| compound | symmetry | functional | remark | result |
|---|---|---|---|---|
| SnZn2Ti3 | P4/mmm | r2SCAN+SOC | - | unit cell volume 99.30 Å³; number of formula units Z 1 |
| NaLiZnSe2 | Cm | PET-OMAD-S+D3(BJ) (machine-learned potential) | - | conventional cell volume 193.9 Å³; number of formula units Z 2 |
| InCo4Y2Ge3 | P-4m2 | r2SCAN meta-GGA | - | conventional cell volume (Z = 1) 165.6 Å³; volume per atom 16.56 Å³ |
| CdAs2 | P-3m1 | DFT-LDA | - | unit-cell volume (3 atoms) 62.66 Å³ |
| CuSrP2 | Fmm2 | r2SCAN meta-GGA | - | conventional cell volume 635.8 Å³; number of formula units Z 8 |
| CsLiCdSe2 | Cm | DFT (PBEsol) | doubtful: it relaxed to a cell whose proportions differ from the given one's by over 8% | cell volume V (Z = 8) 1111 Å³ |
| Zn3SeTe2 | I-4m2 | r2SCAN meta-GGA | - | conventional cell volume 315.5 Å³; number of formula units Z 2 |
| CdGdCsSe3 | Cmcm | rVV10 | - | unit-cell volume (24 atoms) 774.5 Å³ |
| NaAlO2 | I-42d | PET-OMat-S (machine-learned potential) | - | volume of the unit cell (16 atoms) 201.6 Å³ |
| PbO | I4/m | r2SCAN meta-GGA | - | unit cell volume 381.7 Å³; number of formula units Z 8 |
| MoCrO6 | P4mm | DFT (PBE) | doubtful: it relaxed to a cell whose proportions differ from the given one's by over 8% | unit cell volume 119.5 Å³; number of formula units Z 1 |
| AlSc3Y2N6 | C2/m | r2SCAN meta-GGA | - | cell volume 288.2 Å³; number of atoms in the cell 24 |
| InRbGeCl6 | P21/c | r2SCAN meta-GGA | - | volume of the conventional unit cell 1063 Å³; number of atoms in the cell 36; volume per atom 29.53 Å³ |
| B1 ScN | - | DFT (PBE) | - | cell volume V 92.02 Å³; number of atoms in the cell 8 |
| NiCu8In5 | Amm2 | MACE-MPA-0 (machine-learned potential) | - | volume of the unit cell 435.4 Å³; number of atoms in the cell 28 |
| NiHf5TmGe2 | Amm2 | r2SCAN meta-GGA | - | unit cell volume (Z = 2) 352.6 Å³; volume per atom 19.59 Å³ |
| Fe3Li2O5 | C2/m | r2SCAN+U | - | unit cell volume (Z = 4) 374.8 Å³ |
| PdMg2F8 | C2/m | r2SCAN meta-GGA | - | cell volume (Z = 2) 254.5 Å³ |
| ZnRh2Fe | Fm-3m | r2SCAN meta-GGA | - | cell volume 212.0 Å³; number of formula units Z 4; volume per atom 13.25 Å³ |
| MgCaSrBaSi2O8 | P3m1 | DFT (PBE) | - | unit cell volume 184.7 Å³; number of formula units Z 1 |
| NaAlVO4 | I-4 | HSE06 hybrid DFT | - | volume of the conventional unit cell 205.2 Å³; number of atoms in the cell 14; volume per atom 14.66 Å³ |
| ThCdAg2Te4 | P2/m | PET-MAD-S 1.6 (machine-learned potential) | - | cell volume 234.6 Å³; number of atoms in the cell 8; volume per atom 29.32 Å³ |
| AlTi2B2 | Cmmm | r2SCAN meta-GGA | - | volume of the unit cell 113.2 Å³; number of formula units Z 2 |
| Ag2MgSiS4 | Pmn21 | r2SCAN+D4 | - | unit-cell volume 341.6 Å³; number of atoms in the cell 16 |